First-principles data

[r2SCAN] ZnRhYLa [F-43m, no. 216]: C11 = 116 GPa, C12 = 59.0 GPa, C44 = 19.7 GPa